DFT results

- BaSr2S3 (space group P-3m1): PBEsol (remark: without LO-TO splitting) highest optical phonon frequency at Γ 255 cm-1
- Zn₂Sn₂As₃P (space group C2, no. 5), Li_Zn: DD-RSH-CAM acceptor ionization energy (0/-) 0.02 eV, transition level ε(0/-) measured down from the CBM 1.05 eV
- CoNiSn6 (space group C2/m): r2SCAN number of 5p electrons per tin atom in filled states 2.6, DOS-weighted average of E − EF over occupied Sn 5p states -3.64 eV
- Ac₃NpP₂N₈ (space group P3̄m1, no. 164): r2SCAN number of 5f electrons per neptunium atom in filled states 3.8, DOS-weighted average of E − E_VBM over occupied Np 5f states -1.94 eV, number of 3p electrons per phosphorus atom in filled states 1.1, DOS-weighted average of E − E_VBM over occupied P 3p states -5.56 eV, number of 2p electrons per nitrogen atom in filled states 4.0, DOS-weighted average of E − E_VBM over occupied N 2p states -3.28 eV
- BaAl₂ (space group Fd3̄m, no. 227): r2SCAN superconducting gap Δ 0.55 meV, relative spread of SC gap values 12 %, London penetration depth λL 52 nm, superconducting coherence length 160 nm, γ (with electron-phonon mass enhancement) 5.7 mJ/(K² mol of formula units), N_↑(EF) + N_↓(EF) 0.49 per eV per atom
- NaSbBr₄ (space group C2/c, no. 15): r2SCAN+rVV10 conduction-band effective mass 1.30 m₀
- TiAl3-type Pd₃In: vdW-DF volume 17.5 Å³ per atom
- ZrTiC (space group Imma, no. 74): r2SCAN E_f -0.71 eV/atom
- CdMoTeO6 (space group P-421m), Mo on Te's site: r2SCAN+rVV10 with HSE06 band edges (remark: further charges may be stable) zero-phonon line energy E_ZPL for capture of a hole by the defect with charge +1 2.38 eV, relaxation energy for hole capture in charge state +1 0.82 eV, mean phonon energy ħω for hole capture at q = +1 82 meV, HR factor S, lower limit (h⁺ capture, charge state +1) 10.0, classical barrier height Eb for nonradiative h⁺ capture at q = +1 0.74 eV, luminescence band maximum for radiative capture of a hole by the defect with charge +1 1.56 eV
- LiBa₂CuO₄ (space group P4/mmm, no. 123): HSE06 density 5.611 g cm⁻³, ⟨dNN⟩ 2.124 angstrom, lattice parameter along the a axis 5.690 angstrom, unit-cell edge length c 3.740 angstrom, average distance from Ba to its 8 nearest neighbors 2.750 angstrom
- La₂MgS₄ (space group Fd3̄m, no. 227): HSE06 net spin moment 0.00 μB/atom
- BaPd₉Ge₂ (space group I4₁/amd, no. 141): r2SCAN average partial charge on barium by Bader partitioning 1.33 e, average partial charge on palladium by Bader partitioning -0.25 e, average partial charge on germanium by Bader partitioning 0.45 e
- Ca₂NiRhGa (space group Imm2, no. 44): r2SCAN average partial charge on calcium by Bader partitioning 1.30 e, average partial charge on nickel by Bader partitioning -0.89 e, average partial charge on rhodium by Bader partitioning -1.44 e, average partial charge on gallium by Bader partitioning -0.28 e
- CaPdAu₂ (space group P4/mmm, no. 123): r2SCAN spectral position of the reflectivity minimum 420 nm, dip reflectance 43 %
- Mg₂Ir₅B₂As (space group P4/mbm, no. 127): r2SCAN unscreened Drude plasma energy 4.22 eV, lowest principal unscreened plasma frequency 3.06 eV, percentage of solar radiation absorbed by an opaque slab 46 %, daylight transmittance of a 10 nm film 25 %, mean ε2 over 800–2500 nm (interband only, no Drude term) 23
- NaWF6 (space group P-1): HSE06 theoretical energy gap 2.19 eV
- MgMoN₂ (space group P6₃/mmc, no. 194): r2SCAN (remark: without LO-TO splitting) highest optical phonon frequency at Γ 793 cm-1
- (112̄0) Ra₂AsI surface (space group R3̄m, no. 166), 9.8 Å film: LDA (remark: doubtful: it includes the strain energy of another functional's geometry) surface formation energy 0.52 J m⁻²
- Cs₂CeSm₂S₆ (space group C2/m, no. 12): r2SCAN+rVV10 shifted to the HSE06 gap (remark: 4f levels left out) theoretical excess of the optical onset over the energy gap 0.14 eV, threshold energy for direct absorption of 10 per micrometer 2.80 eV, direct contribution to the absorption coefficient at 589 nm 0.00 per μm, photovoltaic efficiency limit of a 0.5 μm film from direct optical transitions 9.4 %
- Rb₃Ce₃InS₈ (space group R3̄m, no. 166): r2SCAN+rVV10 theoretical energy gap 0.00 eV
- DyVB₄ (space group Pbam, no. 55): r2SCAN average partial charge on dysprosium by Bader partitioning 1.63 e, average partial charge on vanadium by Bader partitioning 1.14 e, average partial charge on boron by Bader partitioning -0.69 e
- (112̄) beta-RuP₄ surface (space group P1̄, no. 2), top layer P, then P, 2 P, P, P and 3 Ru, from the bulk band edges: HSE06 conduction band minimum below the vacuum level 4.19 eV
- Ba₂AuCuAs₂ (space group Amm2, no. 38): PET-MAD-S 1.6 (machine-learned potential) volume 26.4 Å³ per atom
- MgHfZr₂ (space group R3m, no. 160): r2SCAN optical absorption per unit volume of a small spherical particle in water between 400 and 700 nm 18 μm²/μm³, optical absorption per unit volume of a small spherical particle in water between 700 and 1350 nm 4.6 μm²/μm³
- Hf₃Ni₁₂Ga (space group P4/mmm, no. 123): r2SCAN EFG Vzz (Ga) -0.22 ×10²¹ V/m², Ga quadrupolar asymmetry parameter ηQ 0.00, magnitude of e²qQ/h at the Ga site 0.897 MHz, Ga NQR frequency ν_NQR (highest line) 0.449 MHz
- BaScV₂O₈ (space group P3̄m1, no. 164): r2SCAN Drude plasma energy ħΩ_p 1.09 eV, r.m.s. Fermi speed 1.30 ×10⁵ m/s, ρλ 56.9 ×10⁻¹⁶ Ω m², min. plasma freq. 0.79 eV, ωp,max 1.21 eV, product of bulk resistivity and mean free path (ρ0λ) along the optimal axis 47.6 ×10⁻¹⁶ Ω m²
- Sr₂RhPdSn₄ (space group Amm2, no. 38): r2SCAN (remark: metallic, and in good metals electrons carry most of the heat) bulk/shear modulus ratio 2.21, longitudinal elastic wave velocity (vl) 3.62 km s⁻¹, sound velocity vT (shear mode) 1.92 km s⁻¹, average sound velocity 2.15 km s⁻¹, θD 219 K, lower limit of lattice thermal conductivity 0.49 W/m·K
- CoNi₂ (space group Immm, no. 71): OFR2 maximum local moment m_max 1.82 μB, μ0M 1.12 T, absolute spin polarisation at the Fermi level 62 %, energetic preference for ferromagnetism over the lowest-lying alternative ordering 74 meV per magnetic atom
- La8RhIr4 (space group R-3m): r2SCAN compression modulus 43 GPa
- Sr₂Si₃GeO₁₀ (space group P1̄, no. 2): MACE-MPA-0 (machine-learned potential) lowest zone-center optical phonon frequency (negative if imaginary) 75.50 cm-1
- B2 FeRh, Cu at infinite dilution: r2SCAN (remark: it replaces Fe) enthalpy of solution at saturation -0.09 eV, ΔV -0.7 Å³ per solute atom
- W₂Ta (space group Cmmm, no. 65): HSE06 theoretical energy gap 0.00 eV